First-principles data

Ga2Cr5Ti (P-4m2) by HSE06 => unit-cell volume (8 atoms) 98.32 Å³
brownmillerite-type In2Sr2O5 by HSEsol => unit-cell volume 544.3 Å³, number of formula units Z 4, volume per atom 15.12 Å³